Computed values

GGA-PBEsol gives tetragonal ZrNi2In5 (No. 139) (+1% biaxial strain in the (001) plane) a density of states within about 0.2 eV of the Fermi level of 0.373 states/eV per atom, an energy relative to the unstrained cell of 1.772 meV/atom and a mean in-plane stress, positive in tension of 1.525 GPa.